First-principles data

## La<sub>12</sub>Co<sub>6</sub>Cu (space group Im-3)
r2SCAN+DMFT at 600 K with a fixed double counting results
relative DMFT spectral weight of the magnetic ions at the poorer gap edge (taken as 0 for no gap or a gap set by a wide band): 0.00 %
electronic heat capacity coefficient by DMFT: 53.8 mJ/(mol K²)

## La<sub>4</sub>IrSi<sub>3</sub> (space group Pmm2)
DFT (r2SCAN) results
energy above the ground-state hull: 72 meV atom⁻¹
cohesive energy: 5.40 eV/atom
N(E<sub>F</sub>): 0.70 per eV per atom
bare linear specific-heat coefficient γ<sub>b</sub>: 13.12 mJ/(mol K²)
mass density: 6.74 g/cc
SOC-corrected formation energy: -0.798 eV/atom

## HgReF<sub>6</sub> (space group P-1)
r2SCAN+rVV10 results
energy above the ground-state hull: 81 meV atom⁻¹
cohesive energy: 3.78 eV/atom
N(E<sub>F</sub>): 0.11 per eV per atom
bare linear specific-heat coefficient γ<sub>b</sub>: 2.00 mJ/(mol K²)
mass density: 6.81 g/cc
SOC-corrected formation energy: -2.009 eV/atom

## Zn<sub>3</sub>SnO<sub>5</sub> (space group Pmn2<sub>1</sub>)
PET-MAD, harmonic, at constant volume, on a structure that the potential relaxed and DFT didn't results
constant-volume heat capacity C<sub>V</sub> at 298 K (MLIP, harmonic approximation): 175.5 J/(mol K)

## Ti3NSe (space group Cmcm)
DFT (r2SCAN) results
energy above the ground-state hull: 45 meV atom⁻¹
cohesive energy: 5.62 eV/atom
N(E<sub>F</sub>): 0.71 per eV per atom
bare linear specific-heat coefficient γ<sub>b</sub>: 8.35 mJ/(mol K²)
mass density: 5.86 g/cc

## Ni2Rh5 (space group I4/mmm)
DFT (r2SCAN) results
energy above the ground-state hull: 31 meV atom⁻¹
cohesive energy: 5.19 eV/atom
N(E<sub>F</sub>): 1.23 per eV per atom
bare linear specific-heat coefficient γ<sub>b</sub>: 20.30 mJ/(mol K²)
mass density: 11.58 g/cc

## V2Ru5P (space group Pbam)
DFT (r2SCAN) results
energy above the ground-state hull: 0.0 meV atom⁻¹
cohesive energy: 5.94 eV/atom
N(E<sub>F</sub>): 0.35 per eV per atom
bare linear specific-heat coefficient γ<sub>b</sub>: 6.48 mJ/(mol K²)
mass density: 10.17 g/cc

## CaPd<sub>4</sub>Bi<sub>12</sub> (space group Im-3)
r2SCAN+rVV10 results
energy above the ground-state hull: 33 meV atom⁻¹
cohesive energy: 3.21 eV/atom
N(E<sub>F</sub>): 0.50 per eV per atom
bare linear specific-heat coefficient γ<sub>b</sub>: 20.2 mJ/(mol K²)
mass density: 10.24 g/cc
SOC-corrected formation energy: -0.199 eV/atom

## CuRhO2 (space group P63/mmc)
DFT (r2SCAN) results
phonon entropy S<sub>ph</sub>(50 K): 6.8 J/(mol K)
phonon entropy S<sub>ph</sub>(100 K): 22.4 J/(mol K)
phonon entropy S<sub>ph</sub>(200 K): 52.4 J/(mol K)
phonon entropy S<sub>ph</sub>(298 K): 79.2 J/(mol K)
phonon entropy S<sub>ph</sub>(600 K): 138.0 J/(mol K)
phonon entropy S<sub>ph</sub>(1000 K): 186.4 J/(mol K)

## CaRhSn (space group P4/nmm)
PBEsol+DMFT results
Sommerfeld coefficient γ: 5.259 mJ/(mol K²)

## V3Br8 (space group R-3m)
r2SCAN+U+rVV10 results
energy above the ground-state hull: 13 meV atom⁻¹
N(E<sub>F</sub>): 0.58 per eV per atom
bare linear specific-heat coefficient γ<sub>b</sub>: 15.0 mJ/(mol K²)
mass density: 4.48 g/cc

## Co<sub>2</sub>Zn<sub>2</sub>Ge (space group P-3m1)
PBEsol+DMFT results
Sommerfeld coefficient γ: 7.775 mJ/(mol K²)

## Pd<sub>5</sub>Ag<sub>2</sub>Te (space group I4mm)
DFT (r2SCAN) results
energy above the ground-state hull: 33 meV atom⁻¹
cohesive energy: 3.71 eV/atom
N(E<sub>F</sub>): 0.38 per eV per atom
bare linear specific-heat coefficient γ<sub>b</sub>: 7.20 mJ/(mol K²)
mass density: 10.97 g/cc
SOC-corrected formation energy: -0.137 eV/atom

## ZrTi2Ru (space group Immm)
DFT (r2SCAN) results
energy above the ground-state hull: 49 meV atom⁻¹
cohesive energy: 5.72 eV/atom
N(E<sub>F</sub>): 1.00 per eV per atom
bare linear specific-heat coefficient γ<sub>b</sub>: 9.40 mJ/(mol K²)
mass density: 6.94 g/cc

## Y4SbSe2 (space group Cmcm)
r2SCAN+rVV10 results
energy above the ground-state hull: 30 meV atom⁻¹
cohesive energy: 5.21 eV/atom
N(E<sub>F</sub>): 0.55 per eV per atom
bare linear specific-heat coefficient γ<sub>b</sub>: 9.03 mJ/(mol K²)
mass density: 5.70 g/cc
SOC-corrected formation energy: -1.561 eV/atom

## Sc<sub>6</sub>IrAu<sub>5</sub> (space group Cmmm)
DFT (r2SCAN) results
energy above the ground-state hull: 19 meV atom⁻¹
cohesive energy: 4.92 eV/atom
N(E<sub>F</sub>): 0.58 per eV per atom
bare linear specific-heat coefficient γ<sub>b</sub>: 16.6 mJ/(mol K²)
mass density: 10.59 g/cc
SOC-corrected formation energy: -0.913 eV/atom

## La4Ni3Sn (space group Pmm2)
DFT (r2SCAN) results
energy above the ground-state hull: 80 meV atom⁻¹
cohesive energy: 4.50 eV/atom
N(E<sub>F</sub>): 0.81 per eV per atom
bare linear specific-heat coefficient γ<sub>b</sub>: 15.28 mJ/(mol K²)
mass density: 7.03 g/cc
SOC-corrected formation energy: -0.389 eV/atom

## PtVMoS6 (space group Cm), at 2 GPa
PBEsol+DMFT results
Sommerfeld coefficient γ: 7.947 mJ/(mol K²)

## PaTe<sub>2</sub>Cl<sub>2</sub> (space group C2/m)
r2SCAN+rVV10 results
energy above the ground-state hull: 28 meV atom⁻¹
cohesive energy: 4.37 eV/atom
N(E<sub>F</sub>): 0.41 per eV per atom
bare linear specific-heat coefficient γ<sub>b</sub>: 4.80 mJ/(mol K²)
mass density: 6.05 g/cc
SOC-corrected formation energy: -1.480 eV/atom

## Sc3Pt4In (space group Pmma)
DFT (r2SCAN) results
energy above the ground-state hull: 17 meV atom⁻¹
cohesive energy: 5.81 eV/atom
N(E<sub>F</sub>): 0.45 per eV per atom
bare linear specific-heat coefficient γ<sub>b</sub>: 8.40 mJ/(mol K²)
mass density: 12.1 g/cc
SOC-corrected formation energy: -1.125 eV/atom

## SrPt<sub>3</sub>Al<sub>5</sub> (space group Cmcm)
DFT (r2SCAN) results
energy above the ground-state hull: 36 meV atom⁻¹
cohesive energy: 5.07 eV/atom
N(E<sub>F</sub>): 0.36 per eV per atom
bare linear specific-heat coefficient γ<sub>b</sub>: 7.74 mJ/(mol K²)
mass density: 7.96 g/cc
SOC-corrected formation energy: -0.968 eV/atom

## SrCoIrAs<sub>2</sub> (space group I-4m2)
DFT (r2SCAN) results
energy above the ground-state hull: 50 meV atom⁻¹
cohesive energy: 4.52 eV/atom
N(E<sub>F</sub>): 0.43 per eV per atom
bare linear specific-heat coefficient γ<sub>b</sub>: 5.10 mJ/(mol K²)
mass density: 8.32 g/cc
SOC-corrected formation energy: -0.640 eV/atom

## Cu3Au-type PtNi<sub>3</sub>, +2% isotropic strain within the (110) plane
PBEsol+DMFT results
Sommerfeld coefficient γ: 45.48 mJ/(mol K²)

## Pr<sub>8</sub>CoGa<sub>3</sub> (space group P6<sub>3</sub>mc)
DFT (r2SCAN) results
energy above the ground-state hull: 0.0 meV atom⁻¹
N(E<sub>F</sub>): 0.28 per eV per atom
bare linear specific-heat coefficient γ<sub>b</sub>: 8.0 mJ/(mol K²)
mass density: 6.78 g/cc
non-4f contribution to the total magnetic moment: 0.07 μB per formula unit